[DFT-r2SCAN] BiSr2KF8 (I4/mmm, No. 139): ab-plane effective electron mass = 1.6 m₀, electron effective mass along the c axis = 9.2 m₀
[r²SCAN+rVV10] Pu2NaBr6 (R3, No. 146): ab-plane effective electron mass = 29 m₀, electron effective mass along the c axis = 5.6 m₀
[DFT-r2SCAN] NaPO3NH3 (P63, No. 173): ab-plane effective electron mass = 0.54 m₀, electron effective mass along the c axis = 0.47 m₀
[DFT-r2SCAN] CsPb (I41/acd): ab-plane effective electron mass = 0.43 m₀, electron effective mass along the c axis = 0.33 m₀